Computed values

MACE-MPA-0 (machine-learned potential) run on Ta2Ti3C2N3 (space group P3m1) finished: volume = 10.7 Å3/atom
WC run on monoclinic AgKSbCl6 (space group C2, monoclinic), on the lattice of KAgBiCl6 (remark: doubtful: the average over energy may be far from the value at the Fermi level itself, and can even change the other way) finished: electronic density of states near the Fermi level (within about 0.2 eV) = 0.616 states/eV per atom
r2SCAN with HSE06 band edges run on orthorhombic AlInZnO4 (space group Cmcm, orthorhombic), V(Al) defect, in the growth that favours it most finished: formation energy at the VBM for charge state +3 = 3.25 eV, formation energy at the VBM for charge state +1 = 3.61 eV, formation energy at the VBM for charge state -3 = 8.80 eV
vdW-DF-cx run on Ag3GaTe4 (space group I-42m) finished: electronic density of states near the Fermi level (within about 0.2 eV) = 0.664 states/eV per atom
r2SCAN meta-GGA run on Ti5Nb2Mo4 (space group P-1) finished: electronic density of states at the Fermi level N(EF) = 1.20 per eV per atom
r2SCAN+rVV10 run on V2O5 (space group C2/m), neutral V vacancy, V-rich finished: defect formation energy = 11.66 eV
r2SCAN-L run on tetragonal FeCoYSiGe (space group P-4m2, tetragonal), 1 + 1 superlattice (remark: doubtful: it includes the strain energy of another functional's geometry) finished: enthalpy of formation = -0.59 eV atom⁻¹
HSE06 + SOC run on monoclinic AgBSe2 (space group C2/c, monoclinic), electrons as charge carriers finished: absolute Seebeck coefficient S(T = 300 K) at doping level N = 1e+18 cm⁻³ = -541 uV/K, absolute Seebeck coefficient S(T = 300 K) at doping level N = 1e+19 cm⁻³ = -345 uV/K, absolute Seebeck coefficient S(T = 300 K) at doping level N = 1e+20 cm⁻³ = -168 uV/K, absolute Seebeck coefficient S(T = 300 K) at doping level N = 1e+21 cm⁻³ = -59 uV/K
r2SCAN meta-GGA run on tetragonal AuPt2La4 (space group I4_1/amd, tetragonal) finished: absorption cross section per unit volume of a small sphere in water from 400 to 700 nm = 32 μm²/μm³, absorption cross section per unit volume of a small sphere in water from 700 to 1350 nm = 4.6 μm²/μm³
r2SCAN meta-GGA run on monoclinic SnOF2 (space group P2_1, monoclinic) finished: C46 = -0.6 GPa
r2SCAN+rVV10 run on monoclinic SnLaKSe4 (space group P2_1, monoclinic) finished: energy above the ground-state hull = 20 meV/atom, atomisation energy per atom = 4.16 eV atom⁻¹, density = 4.66 g/cm^3, E_form (SOC) = -1.384 eV atom⁻¹
r2SCAN+rVV10 shifted to the HSE06 gap run on monoclinic C12H10Br2Se2 (space group P2_1, monoclinic) finished: long-wavelength limit of the optical refractive index n∞ = 2.12, electronic dielectric constant = 4.48, index of refraction at 589 nm = 2.31, double refraction at long wavelengths = 0.233, birefringence at 589 nm = 0.359, direct absorption edge (α = 1 μm⁻¹) = 2.46 eV